Calculated properties

compound; symmetry; system; functional; remark; result
Li₄Be₃(PO₄)₃Cl sodalite; -; holes in the valence band; r²SCAN+SOC; The holes are so heavy that they may hop rather than move in bands, which the calculation assumes; "highest power factor normalised by the relaxation time at 300 K 11 ×10¹⁰ W/(m K² s); highest power factor normalised by the relaxation time at 600 K 12 ×10¹⁰ W/(m K² s); highest power factor normalised by the relaxation time at 900 K 11 ×10¹⁰ W/(m K² s)"
LaAg₂BiS₄ (lanthanum silver bismuth sulfide); #10; negative charge carriers (e⁻); r²SCAN+SOC; The undoped crystal's own electrons and holes change the coefficient by 10 μV/K or more up to 10¹⁹ per cm³ at 900 K, and the second set's often at heavier doping and lower temperature too. Those values hang on the gap, and on giving electrons and holes the same relaxation time. r2SCAN usually makes a gap too narrow. HSE06 gives these bands a gap of 1.05 eV; (PF/τ)_max (300 K, abs(S) ≥ 100 μV/K) 8.4 ×10¹⁰ W/(m K² s)
BaGaAsO; P63mc; holes; HSE06+SOC; -; "(PF/τ)_max (300 K, abs(S) ≥ 100 μV/K) 3.8 ×10¹⁰ W/(m K² s); (PF/τ)_max (600 K, abs(S) ≥ 100 μV/K) 21 ×10¹⁰ W/(m K² s)"
InP3; R-3m; electrons; HSE06+SOC; -; "highest power factor normalised by the relaxation time at 300 K 1.0 ×10¹⁰ W/(m K² s); highest power factor normalised by the relaxation time at 600 K 3.3 ×10¹⁰ W/(m K² s); highest power factor normalised by the relaxation time at 900 K 7.2 ×10¹⁰ W/(m K² s)"
L21 Ru₂TiSi; -; holes in the valence band; r²SCAN+SOC; The undoped crystal's own electrons and holes change the coefficient by 10 μV/K or more up to 10¹⁹ per cm³ at 300 K, up to 10¹⁹ at 600 K and up to 10²⁰ at 900 K, and the second set's often at heavier doping and lower temperature too. Those values hang on the gap, and on giving electrons and holes the same relaxation time. HSE06 gives these bands a gap of 0.71 eV; (PF/τ)_max (300 K, abs(S) ≥ 100 μV/K) 5.5 ×10¹⁰ W/(m K² s)
Na2Ti3O7-type Li₂Ti₃O₇; -; negative charge carriers (e⁻); HSE06+SOC; -; "highest power factor normalised by the relaxation time at 300 K 9.7 ×10¹⁰ W/(m K² s); highest power factor normalised by the relaxation time at 600 K 17 ×10¹⁰ W/(m K² s); highest power factor normalised by the relaxation time at 900 K 21 ×10¹⁰ W/(m K² s)"
BaHCl; P4/nmm; electrons; r²SCAN+SOC; -; "highest power factor normalised by the relaxation time at 300 K 3.2 ×10¹⁰ W/(m K² s); highest power factor normalised by the relaxation time at 600 K 9.0 ×10¹⁰ W/(m K² s); highest power factor normalised by the relaxation time at 900 K 16 ×10¹⁰ W/(m K² s)"
Sr5P4; Cmce; holes; r²SCAN+SOC; The undoped crystal's own electrons and holes change the coefficient by 10 μV/K or more up to 10¹⁸ per cm³ at 900 K, and the second set's often at heavier doping and lower temperature too. Those values hang on the gap, and on giving electrons and holes the same relaxation time. r2SCAN usually makes a gap too narrow. HSE06 gives these bands a gap of 1.49 eV; "highest power factor normalised by the relaxation time at 300 K 6.8 ×10¹⁰ W/(m K² s); highest power factor normalised by the relaxation time at 600 K 13 ×10¹⁰ W/(m K² s); highest power factor normalised by the relaxation time at 900 K 17 ×10¹⁰ W/(m K² s)"
Cu₂CdSnSeS₃; #8; negative charge carriers (e⁻); HSE06+SOC; -; (PF/τ)_max (900 K, abs(S) ≥ 100 μV/K) 7.1 ×10¹⁰ W/(m K² s)
Ba₂SrF₆ (barium strontium fluoride); #71; holes in the valence band; r²SCAN+SOC; The holes are so heavy that they may hop rather than move in bands, which the calculation assumes; "highest power factor normalised by the relaxation time at 300 K 11 ×10¹⁰ W/(m K² s); highest power factor normalised by the relaxation time at 600 K 10 ×10¹⁰ W/(m K² s); highest power factor normalised by the relaxation time at 900 K 9.4 ×10¹⁰ W/(m K² s)"
La₆WO₁₂ (lanthanum tungsten oxide); #148; holes in the valence band; r²SCAN+SOC; The holes are so heavy that they may hop rather than move in bands, which the calculation assumes; "highest power factor normalised by the relaxation time at 300 K 16 ×10¹⁰ W/(m K² s); highest power factor normalised by the relaxation time at 600 K 16 ×10¹⁰ W/(m K² s); highest power factor normalised by the relaxation time at 900 K 14 ×10¹⁰ W/(m K² s)"
Mg2ZnS3; Cc; electrons; HSE06+SOC; -; "highest power factor normalised by the relaxation time at 300 K 2.1 ×10¹⁰ W/(m K² s); highest power factor normalised by the relaxation time at 600 K 7.3 ×10¹⁰ W/(m K² s); highest power factor normalised by the relaxation time at 900 K 20 ×10¹⁰ W/(m K² s)"
YSc(AsO₄)₂; #119; negative charge carriers (e⁻); HSE06+SOC; -; "(PF/τ)_max (300 K, abs(S) ≥ 100 μV/K) 3.0 ×10¹⁰ W/(m K² s); (PF/τ)_max (600 K, abs(S) ≥ 100 μV/K) 20 ×10¹⁰ W/(m K² s)"
ordered CuGaTe₁.₅Se₀.₅; #5; negative charge carriers (e⁻); r²SCAN+SOC; The undoped crystal's own electrons and holes change the coefficient by 10 μV/K or more up to 10¹⁸ per cm³ at 900 K, and the second set's often at heavier doping and lower temperature too. Those values hang on the gap, and on giving electrons and holes the same relaxation time. r2SCAN usually makes a gap too narrow. HSE06 gives these bands a gap of 1.19 eV; "(PF/τ)_max (300 K, abs(S) ≥ 100 μV/K) 3.5 ×10¹⁰ W/(m K² s); (PF/τ)_max (600 K, abs(S) ≥ 100 μV/K) 18 ×10¹⁰ W/(m K² s); (PF/τ)_max (900 K, abs(S) ≥ 100 μV/K) 44 ×10¹⁰ W/(m K² s)"
Cu₃AsSe₂S₂; #42; negative charge carriers (e⁻); r²SCAN+SOC; The undoped crystal's own electrons and holes change the coefficient by 10 μV/K or more up to 10²⁰ per cm³ at 300 K, up to 10²¹ at 600 K and up to 10²¹ at 900 K, and the second set's often at heavier doping and lower temperature too. Those values, of which some even have their sign reversed, hang on the overlap, and on giving electrons and holes the same relaxation time. r2SCAN can close a real gap; "highest power factor normalised by the relaxation time at 300 K 1.6 ×10¹⁰ W/(m K² s); highest power factor normalised by the relaxation time at 600 K 2.9 ×10¹⁰ W/(m K² s); highest power factor normalised by the relaxation time at 900 K 1.1 ×10¹⁰ W/(m K² s)"
MoCoB (molybdenum cobalt boride); #62; holes in the valence band; HSE06+SOC; -; "highest power factor normalised by the relaxation time at 300 K 2.0 ×10¹⁰ W/(m K² s); highest power factor normalised by the relaxation time at 600 K 4.0 ×10¹⁰ W/(m K² s); highest power factor normalised by the relaxation time at 900 K 5.0 ×10¹⁰ W/(m K² s)"
ordered GaSb₀.₅P₀.₅; #115; holes in the valence band; HSE06+SOC; -; "highest power factor normalised by the relaxation time at 300 K 5.2 ×10¹⁰ W/(m K² s); highest power factor normalised by the relaxation time at 600 K 21 ×10¹⁰ W/(m K² s); highest power factor normalised by the relaxation time at 900 K 48 ×10¹⁰ W/(m K² s)"
Y₂CF₂; #164; holes in the valence band; HSE06+SOC; -; "highest power factor normalised by the relaxation time at 300 K 21 ×10¹⁰ W/(m K² s); highest power factor normalised by the relaxation time at 600 K 51 ×10¹⁰ W/(m K² s); highest power factor normalised by the relaxation time at 900 K 69 ×10¹⁰ W/(m K² s)"
AgAlSiO₄; #82; holes in the valence band; HSE06+SOC; The holes are so heavy that they may hop rather than move in bands, which the calculation assumes; "highest power factor normalised by the relaxation time at 300 K 21 ×10¹⁰ W/(m K² s); highest power factor normalised by the relaxation time at 600 K 23 ×10¹⁰ W/(m K² s); highest power factor normalised by the relaxation time at 900 K 20 ×10¹⁰ W/(m K² s)"
Zr₂TiSe₆ (zirconium titanium selenide); #12; holes in the valence band; HSE06+SOC; -; "highest power factor normalised by the relaxation time at 300 K 7.0 ×10¹⁰ W/(m K² s); highest power factor normalised by the relaxation time at 600 K 21 ×10¹⁰ W/(m K² s); highest power factor normalised by the relaxation time at 900 K 37 ×10¹⁰ W/(m K² s)"
MoCr₂Si₆ (molybdenum chromium silicide); #21; holes in the valence band; HSE06+SOC; -; (PF/τ)_max (300 K, abs(S) ≥ 100 μV/K) 7.9 ×10¹⁰ W/(m K² s)
Ag₂PdCl₄ (silver palladium chloride); #64; holes in the valence band; r²SCAN+SOC; The undoped crystal's own electrons and holes change the coefficient by 10 μV/K or more up to 10¹⁸ per cm³ at 900 K, and the second set's often at heavier doping and lower temperature too. Those values hang on the gap, and on giving electrons and holes the same relaxation time. r2SCAN usually makes a gap too narrow. HSE06 gives these bands a gap of 2.32 eV; (PF/τ)_max (300 K, abs(S) ≥ 100 μV/K) 17 ×10¹⁰ W/(m K² s)
ordered Mg₀.₇₅Cd₀.₂₅Te; #115; negative charge carriers (e⁻); r²SCAN+SOC; -; "highest power factor normalised by the relaxation time at 300 K 1.7 ×10¹⁰ W/(m K² s); highest power factor normalised by the relaxation time at 600 K 8.3 ×10¹⁰ W/(m K² s); highest power factor normalised by the relaxation time at 900 K 24 ×10¹⁰ W/(m K² s)"
YGa2BO6; C2/c; electrons; HSE06+SOC; -; "highest power factor normalised by the relaxation time at 300 K 2.8 ×10¹⁰ W/(m K² s); highest power factor normalised by the relaxation time at 600 K 7.7 ×10¹⁰ W/(m K² s); highest power factor normalised by the relaxation time at 900 K 14 ×10¹⁰ W/(m K² s)"